{"compound": "potassium hexafluoroarsenate (KAsF6)", "space_group": "No. 148", "method": "DFT-PBEsol", "conventional cell volume (hexagonal axes, Z = 3) [Å³]": 342.3}
{"compound": "Hf2SbN2", "space_group": "No. 70", "method": "DFT-r2SCAN", "conventional cell volume (Z = 16) [Å³]": 1542, "volume per atom [Å³]": 19.27}
{"compound": "Hf5C4N", "space_group": "No. 71", "method": "DFT-r2SCAN", "conventional cell volume [Å³]": 246.6, "number of atoms in the cell": 20}
{"compound": "K2ICl", "space_group": "No. 123", "method": "PET-OMAD-S (machine-learned potential)", "conventional cell volume [Å³]": 149.8, "number of formula units Z": 1}
{"compound": "PbHf4GeAs6", "space_group": "No. 121", "method": "HISS", "conventional cell volume [Å³]": 467.1, "number of atoms in the cell": 24}
{"compound": "Si3C", "space_group": "No. 115", "method": "PET-OMAD-S (machine-learned potential)", "conventional cell volume [Å³]": 58.35, "number of formula units Z": 1, "volume per atom [Å³]": 14.59}
{"compound": "Co2Cs4Se3SF2", "space_group": "No. 8", "method": "DFT-r2SCAN", "conventional cell volume (24 atoms) [Å³]": 572.3}
{"compound": "Sc2InN3", "space_group": "P-3m1", "method": "CHGNet 0.3.0+D3(BJ) (machine-learned potential)", "conventional cell volume [Å³]": 69.40, "number of atoms in the cell": 6, "volume per atom [Å³]": 11.57}
{"compound": "HgNi2Lu2", "space_group": "No. 65", "method": "DFT-r2SCAN", "conventional cell volume [Å³]": 186.9, "number of atoms in the cell": 10, "volume per atom [Å³]": 18.69}
{"compound": "PbHf7O16", "space_group": "P1", "method": "DFT-r2SCAN", "conventional cell volume (Z = 1) [Å³]": 271.9}
{"compound": "Zn3HgPt4", "space_group": "No. 123", "method": "DFT-r2SCAN", "conventional cell volume (8 atoms) [Å³]": 120.1}
{"compound": "MoI4F2", "space_group": "No. 139", "method": "rev-vdW-DF2", "conventional cell volume [Å³]": 447.0, "number of formula units Z": 2}
{"compound": "TlPd2Ba6Br3", "space_group": "No. 12", "method": "r²SCAN+rVV10", "conventional cell volume [Å³]": 915.1, "number of atoms in the cell": 24}
{"compound": "WInAlO6", "space_group": "No. 149", "method": "DFT-HSE06", "conventional cell volume [Å³]": 93.93, "number of formula units Z": 1}
{"compound": "LiNaCl2", "space_group": "No. 156", "method": "DFT-r2SCAN", "conventional cell volume (4 atoms) [Å³]": 87.68}
{"compound": "InAu3", "space_group": "No. 164", "method": "PET-MAD-S 1.6 (machine-learned potential)", "remark": "doubtful: it relaxed to a cell whose proportions differ from the given one's by over 8%", "conventional cell volume (Z = 1) [Å³]": 77.90}
{"compound": "LiCsTeO4", "space_group": "No. 82", "method": "DFT-r2SCAN", "conventional cell volume [Å³]": 286.9, "number of formula units Z": 2, "volume per atom [Å³]": 20.49}
{"compound": "lanthanum disilicate (La2Si2O7)", "space_group": "No. 12", "method": "DFT-PBEsol", "conventional cell volume (Z = 2) [Å³]": 320.0}
{"compound": "FeB-type hafnium monoboride", "method": "DFT-r2SCAN", "conventional cell volume [Å³]": 103.3, "number of formula units Z": 4}
{"compound": "HfZr3O8", "space_group": "No. 215", "method": "SevenNet-l3i5 (machine-learned potential)", "conventional cell volume [Å³]": 137.8, "number of formula units Z": 1}
{"compound": "Zn2STe", "space_group": "No. 156", "method": "Stillinger-Weber (force field)", "conventional cell volume [Å³]": 97.11, "number of formula units Z": 1}
{"compound": "CsAgBr2", "space_group": "P4/nmm", "method": "DFT-r2SCAN", "conventional cell volume (Z = 2) [Å³]": 288.4}
{"compound": "Si5C4Ge", "space_group": "No. 156", "method": "PET-OMAD-S (machine-learned potential)", "conventional cell volume [Å³]": 123.7, "number of atoms in the cell": 10}
{"compound": "GaAl3N3P", "space_group": "No. 6", "method": "PET-MAD-S 1.6 (machine-learned potential)", "conventional cell volume (Z = 1) [Å³]": 101.3}
{"compound": "TaAl2", "space_group": "P6/mmm", "method": "DFT-PBEsol", "conventional cell volume [Å³]": 47.88, "number of formula units Z": 1, "volume per atom [Å³]": 15.96}
{"compound": "Zn6SeTe5", "space_group": "No. 1", "method": "MACE-MPA-0 (machine-learned potential)", "conventional cell volume [Å³]": 344.9, "number of atoms in the cell": 12}
{"compound": "V3Se4Te2", "space_group": "No. 156", "method": "r²SCAN+D3(BJ)", "conventional cell volume (9 atoms) [Å³]": 204.5}
{"compound": "Y2AsSe", "space_group": "No. 123", "method": "DFT-r2SCAN", "conventional cell volume (4 atoms) [Å³]": 96.88}
{"compound": "Mn2FeNi", "space_group": "Pmm2", "method": "DFT-HSE06", "conventional cell volume (4 atoms) [Å³]": 40.07, "volume per atom [Å³]": 10.02}
{"compound": "Ta2GeSi3", "space_group": "No. 5", "method": "PET-OMat-S (machine-learned potential)", "conventional cell volume [Å³]": 181.9, "number of formula units Z": 2, "volume per atom [Å³]": 15.16}
{"compound": "naquite (iron monosilicide)", "method": "SevenNet-0 (machine-learned potential)", "conventional cell volume [Å³]": 88.01, "number of atoms in the cell": 8}
{"compound": "PuCsCO5", "space_group": "No. 194", "method": "DFT-PBEsol", "conventional cell volume (Z = 2) [Å³]": 267.1, "volume per atom [Å³]": 16.69}